First-principles data

When orthorhombic scandium(III) selenide (Sc₂Se₃) (space group #70) is calculated with r2SCAN meta-GGA, the average static dielectric constant is 20.5, the mean polar phonon frequency is 36 meV and the average phonon energy is 21 meV.